DFT results

hexagonal KGeBi (space group P6_3mc, no. 186)
functional: PET-OMat-S (machine-learned potential)
E_form: -0.16 eV atom⁻¹

alpha-Bi2Rh
functional: DFT (PBEsol)
E_form: -0.20 eV atom⁻¹